Simulation summary

Compound & Symmetry & Functional & Result \\
\hline
Sn3CuHf5 & P6_3/mcm & DFT (PBEsol) & volume of the conventional unit cell 357.5 Å³; number of formula units Z 2 \\
CoFeBaAs2 & I-4m2 & DFT (PBE) & volume of the unit cell (10 atoms) 198.5 Å³ \\
delta-SnCsI3 & - & r²SCAN+rVV10 & conventional cell volume 867.0 Å³; number of formula units Z 4 \\
NpRhAlO6 & P4_2nm & r²SCAN+U & cell volume V (Z = 2) 200.0 Å³ \\
MnCo5Al4 & P4/mmm & DFT (r2SCAN) & unit cell volume 114.3 Å³; number of formula units Z 1 \\
NbHf5C3 & P31m & DFT (PBEsol) & unit cell volume 140.2 Å³; number of atoms in the cell 9 \\
Sc5Ge3 & P6_3/mcm & revTPSS & unit-cell volume (16 atoms) 316.0 Å³ \\
CoNbF6 & P-1 & r²SCAN+U & cell volume (8 atoms) 110.6 Å³; volume per atom 13.82 Å³ \\
ordered In0.5Al0.5BN2 & I-4 & DFT (r2SCAN) & cell volume V (16 atoms) 140.9 Å³ \\
HfZrN2 & P4/mmm & MACE-MPA-0 (machine-learned potential) & unit-cell volume 47.76 Å³; number of formula units Z 1 \\
Nb2MnO6 & P4_2/mnm & DFT (r2SCAN) & unit cell volume (Z = 2) 210.4 Å³ \\
AlGaRh2Ta2 & Amm2 & SevenNet-l3i5 (machine-learned potential) & unit cell volume 189.0 Å³; number of formula units Z 2 \\
CaBa3Se4 & Cmmm & DFT (r2SCAN) & cell volume 545.6 Å³; number of formula units Z 2 \\
WC-type ZrSe & - & r²SCAN-L & cell volume (Z = 1) 40.46 Å³ \\
VNbO5 & Cm & DFT (r2SCAN) & unit-cell volume (Z = 2) 183.5 Å³ \\
HfTi4N5 & I4/mmm & DFT (r2SCAN) & volume of the conventional unit cell 200.0 Å³; number of formula units Z 2 \\
AgCu2Br3 & I-4m2 & GFN1-xTB (tight binding) & cell volume (Z = 2) 319.8 Å³; volume per atom 26.65 Å³ \\
AlN & P6_3/mmc & r²SCAN+rVV10 & unit-cell volume 61.24 Å³; number of atoms in the cell 4; volume per atom 15.31 Å³ \\
Bi2PbEu & P4/mmm & r²SCAN+rVV10 & unit cell volume (Z = 1) 121.5 Å³ \\
rock salt BaSe & - & BLYP & unit cell volume (Z = 4) 311.0 Å³ \\
NpNa3Cl6 & R-3 & r²SCAN+rVV10 & cell volume V (hexagonal axes, Z = 3) 811.5 Å³ \\
NaI & P6_3/mmc & DFT (PBE) & unit-cell volume 169.2 Å³; number of formula units Z 2 \\
Nb2ScZnN5 & Cm & DFT (r2SCAN) & unit cell volume (18 atoms) 220.5 Å³ \\
AlIn2Sb3 & I-4m2 & DFT (r2SCAN) & volume of the conventional unit cell 398.2 Å³; number of atoms in the cell 12 \\
CaBi2O6Te & R3 & DFT (r2SCAN) & volume of the unit cell (hexagonal axes) 474.9 Å³; number of atoms in the cell 30 \\
Hf3TiRh4As4 & P-43m & PET-OMAD-S (machine-learned potential) & cell volume V 212.9 Å³; number of formula units Z 1 \\
Al2GaZn2 & I4/mmm & hybrid DFT (HSE06) & unit cell volume 181.8 Å³; number of formula units Z 2 \\
SnNiY & Pnma & DFT (r2SCAN) & volume of the conventional unit cell (Z = 4) 243.0 Å³ \\
La5Ru2Pb & I4/mcm & DFT (PBE) & cell volume V (Z = 4) 943.7 Å³ \\
MoWS3Se & P3m1 & r²SCAN+D3(BJ) & volume of the conventional unit cell 111.1 Å³; number of formula units Z 1 \\
Ta9Pt2S6 & P-62m & DFT (r2SCAN) & cell volume V 318.9 Å³; number of atoms in the cell 17 \\
Zr3HfC4 & Cmmm & DFT (r2SCAN) & conventional cell volume 206.7 Å³; number of formula units Z 2; volume per atom 12.92 Å³ \\